r2SCAN meta-GGA predicts that Sc3ON2 (C2/m) has a conventional cell volume (24 atoms) of 269.0 Å³. r2SCAN meta-GGA predicts that RhAu2Zn3 (P4/mmm) has a volume of the conventional unit cell (6 atoms) of 89.22 Å³.